PdCl2 in P42/nmc by r2SCAN+rVV10 -> theoretical density 4.28 g/cm³, energy relative to the most stable decomposition products 394 meV per atom, cohesive energy per atom 2.67 eV/atom [experiment: PdCl2 (orthorhombic, Pnnm): density 4 g/cm³ (291 K); PdCl2 (phase not stated): cohesive energy 2.83 eV per atom (heats of formation)]
ZnCuYP2 in P3m1, no. 156 by r²SCAN -> theoretical density 5.25 g/cm³, energy relative to the most stable decomposition products -37 meV per atom, cohesive energy per atom 4.17 eV/atom
KNO2 in Imm2 by r²SCAN -> theoretical density 1.86 g/cm³ [experiment: KNO2 (phase not stated): density 1.92 g/cm³ (298 K)]
rock-salt SnTe in Fm-3m by GGA-PBEsol -> theoretical density 6.586 g/cm³, mean distance to the closest neighbouring atom 3.143 Å, lattice parameter a 6.286 Å, mean bond length between the Sn site and its 6 nearest neighbours 3.143 Å [experiment: density 6.45 g/cm³ (cubic), a = 6.28 Å (cubic)]
inverse spinel MnCo2O4 in Imma, no. 74 by r2SCAN+U -> theoretical density 5.42 g/cm³, energy relative to the most stable decomposition products 9 meV per atom
Ag2BaSe2 in I41/amd, no. 141 by r2SCAN+rVV10 -> theoretical density 5.89 g/cm³, energy relative to the most stable decomposition products 60 meV per atom, cohesive energy per atom 3.78 eV/atom
Zr2InKO6 in P-1, no. 2 by r2SCAN+rVV10 -> theoretical density 4.50 g/cm³, cohesive energy per atom 6.20 eV/atom
Pt2Pd3La in Cmmm, no. 65 by r²SCAN -> theoretical density 12.71 g/cm³, energy relative to the most stable decomposition products -3 meV per atom, cohesive energy per atom 5.32 eV/atom, density of states at the Fermi energy 0.77 per eV per atom
Rh3ScCa2 in R-3m, no. 166 by GGA-PBE -> theoretical density 6.15 g/cm³, energy relative to the most stable decomposition products 58 meV per atom, cohesive energy per atom 4.71 eV/atom, density of states at the Fermi energy 0.74 per eV per atom
U2CP in P63/mmc, no. 194 by r²SCAN -> theoretical density 11.05 g/cm³, energy relative to the most stable decomposition products 189 meV per atom, cohesive energy per atom 6.09 eV/atom, density of states at the Fermi energy 0.35 per eV per atom
LaGeBi in Cmcm, no. 63 by r2SCAN+rVV10 -> theoretical density 8.22 g/cm³, energy relative to the most stable decomposition products 26 meV per atom, cohesive energy per atom 4.46 eV/atom, density of states at the Fermi energy 0.29 per eV per atom
Ta5Ti4C8Cl2 in P3m1, no. 156 by r2SCAN+rVV10 -> theoretical density 9.12 g/cm³, energy relative to the most stable decomposition products 20 meV per atom, cohesive energy per atom 7.66 eV/atom, density of states at the Fermi energy 0.32 per eV per atom
VCs3O4 in Pmn21, no. 31 by GGA-PBE -> theoretical density 3.99 g/cm³, cohesive energy per atom 4.63 eV/atom
YbBr2 in Pnnm by r2SCAN+rVV10 -> theoretical density 5.80 g/cm³, energy relative to the most stable decomposition products 16 meV per atom, cohesive energy per atom 3.90 eV/atom
Lu2S3 in Pnma, no. 62 by GGA-PBE -> theoretical density 7.22 g/cm³, energy relative to the most stable decomposition products 57 meV per atom, cohesive energy per atom 5.48 eV/atom [experiment: Lu2S3 (corundum, R-3c): density 6.25 g/cm³ (X-ray density, X-ray diffraction)]
Li5Yb2SnBi2 in I4mm by r2SCAN+rVV10 -> theoretical density 6.88 g/cm³, cohesive energy per atom 2.81 eV/atom, density of states at the Fermi energy 0.861 per eV per atom
goethite (FeO2H) in Pnma, no. 62 by r²SCAN -> theoretical density 4.26 g/cm³, energy relative to the most stable decomposition products 2 meV per atom, cohesive energy per atom 4.62 eV/atom [experiment: density 4.3 g/cm³ (goethite (α), natural mineral)]
Cu2OF2 in Fddd, no. 70 by r²SCAN -> theoretical density 4.12 g/cm³, energy relative to the most stable decomposition products 63 meV per atom, cohesive energy per atom 3.82 eV/atom
RbSbO2 in C2/c, no. 15 by r2SCAN+rVV10 -> theoretical density 4.92 g/cm³, energy relative to the most stable decomposition products -41 meV per atom, cohesive energy per atom 4.01 eV/atom
rock-salt LaSe in Fm-3m, no. 225, +1.5% (001) biaxial strain by GGA-PBEsol -> theoretical density 6.460 g/cm³, mean distance to the closest neighbouring atom 3.001 Å, minimum first-shell coordination distance d_min of Se 3.001 Å, distance from Se to its farthest first-shell neighbor 3.055 Å, ε_⊥ (normal to the (001) plane) -0.284 %
wurtzite LiF in P63mc by r²SCAN -> theoretical density 2.19 g/cm³, energy relative to the most stable decomposition products 32 meV per atom, cohesive energy per atom 4.37 eV/atom [experiment: LiF (Fm-3m): density 2.64 g/cm³ (single crystal, 295.4 K), cohesive energy 4.35 eV per atom (single crystal)]
Li3Br3Cl2O4 in P2, no. 3 by r2SCAN+rVV10 -> theoretical density 2.55 g/cm³, energy relative to the most stable decomposition products 232 meV per atom, cohesive energy per atom 2.73 eV/atom
ZrHf2N in Cmmm, no. 65 by r²SCAN -> theoretical density 10.87 g/cm³, cohesive energy per atom 6.84 eV/atom, density of states at the Fermi energy 0.40 per eV per atom
Co4Ba7Li4O17 in P-43m, no. 215 by r2SCAN+U -> theoretical density 4.54 g/cm³, energy relative to the most stable decomposition products 121 meV per atom